Simulation summary

In2PAs (P-4m2) by DFT (LDA) -> unit-cell volume 105.7 Å³, number of formula units Z 1